First-principles data

DFT-r2SCAN run on La(SH)2Br (P21/m) finished: ⟨V_Bader⟩(La) = 20.8 Å3, ⟨V_Bader⟩(H) = 7.6 Å3, ⟨V_Bader⟩(S) = 25.6 Å3, ⟨V_Bader⟩(Br) = 35.5 Å3